Computed values

triclinic Cs2Hg3Pb2S8 [P-1, #2] | HSE12s | unit cell volume (15 atoms) 479.3 Å³